Computed values

With HSEsol, we obtain for Hg3 K2 Te4 (C222, No. 21) a calculated min. direct gap of 0.88 eV, a ρ$_{calc}$ of 6.43 g/cc and a decomposition energy ΔE$_{d}$ (compound minus competing phases) of 70 meV per atom.
Calculations on Ga2 In1 N4 Sc1 (R-3m, No. 166) with PBEsol yield a min. optical phonon freq. at Γ (imag. as negative) of 100.3 cm-1, a Tr(κ$_{L}$)/3 at room temperature of 5.545 W m⁻¹ K⁻¹, a basal-plane (⊥ c) lattice thermal conductivity at room temperature of 6.063 W m⁻¹ K⁻¹, a lattice thermal conductivity parallel to c (300 K) of 4.511 W m⁻¹ K⁻¹ and an orientation-averaged phonon thermal conductivity at room temperature for isotopically pure material of 5.563 W m⁻¹ K⁻¹.
With r²SCAN, we obtain for Lu2ScTl3 (Cmmm) a formation enthalpy of -0.33 eV/atom.
With PBEsol, we obtain for Be1 S2 Zn1 (P3m1, No. 156) an elastic stiffness constant C$_{13}$ of 45.96 GPa, an elastic stiffness constant C$_{33}$ of 192.4 GPa, an elastic stiffness constant C$_{44}$ of 38.01 GPa, a Poisson's ratio (Hill) of 0.279, a longitudinal sound velocity v$_{l}$ (polycrystalline) of 6.484 km s⁻¹ and a transverse acoustic velocity v$_{T}$ in polycrystalline form of 3.591 km s⁻¹.
Calculations on Au1 Cd1 (P6$_{3}$/mmc, No. 194) with SevenNet-l3i5 (machine-learned potential) yield a min. optical phonon freq. at Γ (imag. as negative) of 65.96 cm-1.
With PBE, we obtain for Au3 Sb4 Y3 (I-43d, No. 220) a ρ$_{calc}$ of 9.07 g/cc and an atomisation energy per atom of 4.08 eV/atom. When it is measured, the density is 9.35 g/cm³ (directly measured density).
Calculations on As1 In6 P5 (Pm, No. 6) with GFN1-xTB (tight binding) (remark: without LO-TO splitting) yield a highest-frequency Γ mode without LO–TO splitting of 341 cm-1.
With r2SCAN+U, we obtain for Ni1 O6 Pb1 Se2 (Cmc2$_{1}$, No. 36) a maximum local magnetic moment of 1.71 μB, a magnetization of 0.00 T and an energetic preference for ferromagnetism over the lowest-lying alternative ordering of -2 meV per magnetic atom.